First-principles data

tetragonal intermetallic Co₅Pt₄ (space group No. 139) / HSE06 (remark: doubtful: the cells may be in different spin or electronic states, so their differences needn't come from the stated change) / total magnetic moment per formula unit: 12.11 μ_B
Ag2OF (space group Pmma) / r2SCAN / total magnetic moment per formula unit: 0.00 μ_B